Computed values

crystal	symmetry	system	method	remark	result
ordered In₀.₈₇₅Al₀.₁₂₅P	F4̄3m, #216	phosphorus vacancy, 16e (0.88, 0.88, 0.88), under optimal growth conditions for forming this defect	r2SCAN+rVV10 with HSE06 band edges	-	defect formation energy at the valence band maximum (q = +3) 1.05 eV; defect formation energy at the valence band maximum (q = +2) 1.39 eV; defect formation energy at the valence band maximum (q = +1) 0.98 eV; defect formation energy at the valence band maximum (q = 0) 2.03 eV; defect formation energy at the valence band maximum (q = -1) 3.12 eV; defect formation energy at the valence band maximum (q = -2) 5.05 eV
P21/c As2Se3(010) on P-43m Cu3TaTe4(110)	-	-	r2SCAN+rVV10 with HSE06 band edges	-	band offset VBM(As₂Se₃) − VBM(Cu₃TaTe₄) -0.99 eV; band offset CBM(As₂Se₃) − CBM(Cu₃TaTe₄) -0.66 eV
TiCu₃Zn₄	P4/mmm, #123	-	r2SCAN	-	average volume per atom 13 A^3/atom
Na₂Ba₂B₁₀O₁₇(OH)₂	C2, #5	-	r2SCAN	without LO-TO splitting	highest Γ-point phonon frequency 3322 cm^-1
Mg3HgS4	P-43m	Cr on Mg's site	HSE06	further charges may be stable	charge-state transition level (+/2+) referenced to the VBM 0.36 eV; charge-state transition level (+/2+) under the CBM 2.62 eV; charge-state transition level (0/+) referenced to the VBM 1.24 eV; charge-state transition level (0/+) under the CBM 1.74 eV
Na₄PbO₄	P1̄, #2	oxygen vacancy, 2i site at (0.01, 0.69, 0.62)	r2SCAN with HSE06 band edges	further charges may be stable	charge-state transition level (+/2+) referenced to the VBM 1.16 eV; charge-state transition level (+/2+) under the CBM 1.66 eV; charge-state transition level (0/+) referenced to the VBM 1.53 eV; charge-state transition level (0/+) under the CBM 1.29 eV
Li₃TaO₄	P2/c, #13	-	r2SCAN shifted to the HSE06 gap	-	refractive index n (λ → ∞) 1.91; electronic part of the relative permittivity (ε_el) 3.64; index of refraction at 589 nm 1.94; long-wavelength birefringence 0.019; Δn at 589 nm 0.020; V-number 43
bcc W(100) on a cubic NaF(100) substrate, lattice match 2	-	-	r2SCAN+rVV10	-	minimum atom–atom distance between film and substrate 2.22 Å; interface dipole 2.69 eV